Calculated properties

1. Na6WP4 in P63mc: HSE06 + spin-orbit coupling intrinsic Seebeck coefficient at 900 K with DOS scattering -376 μV/K
2. Ca2HfZrN4 in P2/m: HSE06 + spin-orbit coupling intrinsic Seebeck coefficient at 900 K with DOS scattering -243 μV/K
3. MgSiAsP in Cc: HSE06 + spin-orbit coupling intrinsic Seebeck coefficient at 900 K with DOS scattering -886 μV/K
4. MgBeSi2As4 in I-4: r2SCAN + spin-orbit coupling intrinsic Seebeck coefficient at 900 K with DOS scattering -493 μV/K
5. InGa7Sb8 in F-43m: HSE06 + spin-orbit coupling intrinsic Seebeck coefficient at 300 K with DOS scattering -683 μV/K, intrinsic Seebeck coefficient at 600 K with DOS scattering -331 μV/K, intrinsic Seebeck coefficient at 900 K with DOS scattering -225 μV/K
6. Ba3Si2As4 in C2/c: r2SCAN + spin-orbit coupling (remark: The undoped crystal's own electrons and holes change the coefficient by 10 μV/K or more up to 10¹⁹ per cm³ at 900 K, and the second set's often at heavier doping and lower temperature too. Those values hang on the gap, and on giving electrons and holes the same relaxation time. r2SCAN usually makes a gap too narrow. HSE06 gives these bands a gap of 1.32 eV) intrinsic Seebeck coefficient at 600 K with DOS scattering -851 μV/K, intrinsic Seebeck coefficient at 900 K with DOS scattering -571 μV/K
7. BiInS3 in P21/m: r2SCAN + spin-orbit coupling (remark: The undoped crystal's own electrons and holes change the coefficient by 10 μV/K or more up to 10¹⁸ per cm³ at 900 K, and the second set's often at heavier doping and lower temperature too. Those values hang on the gap, and on giving electrons and holes the same relaxation time. r2SCAN usually makes a gap too narrow. HSE06 gives these bands a gap of 1.39 eV) intrinsic Seebeck coefficient at 600 K with DOS scattering -864 μV/K, intrinsic Seebeck coefficient at 900 K with DOS scattering -553 μV/K
8. AgPSe in Pnma: r2SCAN + spin-orbit coupling (remark: The undoped crystal's own electrons and holes change the coefficient by 10 μV/K or more up to 10²⁰ per cm³ at 300 K, up to 10²⁰ at 600 K and up to 10²¹ at 900 K, and the second set's often at heavier doping and lower temperature too. Those values, of which some even have their sign reversed, hang on the overlap, and on giving electrons and holes the same relaxation time. r2SCAN can close a real gap) intrinsic Seebeck coefficient at 600 K with DOS scattering -19 μV/K, intrinsic Seebeck coefficient at 900 K with DOS scattering -44 μV/K
9. WC-type MoC: r2SCAN + spin-orbit coupling (remark: The undoped crystal's own electrons and holes change the coefficient by 10 μV/K or more up to 10²¹ per cm³ at 300 K, up to 10²¹ at 600 K and up to 10²¹ at 900 K, and the second set's often at heavier doping and lower temperature too. Those values hang on the overlap, and on giving electrons and holes the same relaxation time. r2SCAN can close a real gap. HSE06 gives these bands no gap) intrinsic Seebeck coefficient at 300 K with DOS scattering 0 μV/K, intrinsic Seebeck coefficient at 600 K with DOS scattering 1 μV/K, intrinsic Seebeck coefficient at 900 K with DOS scattering 1 μV/K
10. Ca4Ni3C5 in C2/m: r2SCAN + spin-orbit coupling (remark: The undoped crystal's own electrons and holes change the coefficient by 10 μV/K or more up to 10²¹ per cm³ at 300 K, up to 10²¹ at 600 K and up to 10²¹ at 900 K, and the second set's often at heavier doping and lower temperature too. Those values, of which some even have their sign reversed, hang on the overlap, and on giving electrons and holes the same relaxation time. r2SCAN can close a real gap. HSE06 gives these bands no gap) intrinsic Seebeck coefficient at 300 K with DOS scattering -16 μV/K, intrinsic Seebeck coefficient at 600 K with DOS scattering -18 μV/K, intrinsic Seebeck coefficient at 900 K with DOS scattering -15 μV/K
11. SrIr2B2 in Fddd: HSE06 + spin-orbit coupling intrinsic Seebeck coefficient at 300 K with DOS scattering -1 μV/K, intrinsic Seebeck coefficient at 600 K with DOS scattering 0 μV/K, intrinsic Seebeck coefficient at 900 K with DOS scattering 1 μV/K
12. CuVO4 in Imma: r2SCAN + spin-orbit coupling (remark: The undoped crystal's own electrons and holes change the coefficient by 10 μV/K or more up to 10¹⁹ per cm³ at 600 K and up to 10²⁰ at 900 K, and the second set's often at heavier doping and lower temperature too. Those values hang on the gap, and on giving electrons and holes the same relaxation time. r2SCAN usually makes a gap too narrow. HSE06 gives these bands a gap of 1.88 eV) intrinsic Seebeck coefficient at 300 K with DOS scattering 606 μV/K, intrinsic Seebeck coefficient at 600 K with DOS scattering 282 μV/K, intrinsic Seebeck coefficient at 900 K with DOS scattering 177 μV/K